Calculated properties

## La2AgF8 (C2/m)
PBEsol results
remark: without LO-TO splitting
highest phonon wavenumber at q = 0 (without LO–TO splitting): 442 cm-1

## RbK2Br3 (P-3m1)
PBEsol results
remark: without LO-TO splitting
highest phonon wavenumber at q = 0 (without LO–TO splitting): 144 cm-1

## YAgSSe (R-3m)
r2SCAN+D3(BJ)-ATM results
remark: without LO-TO splitting
highest phonon wavenumber at q = 0 (without LO–TO splitting): 302 cm-1

## ThCr2Si2-type SrCo2Si2
r2SCAN results
remark: without LO-TO splitting
highest phonon wavenumber at q = 0 (without LO–TO splitting): 401 cm-1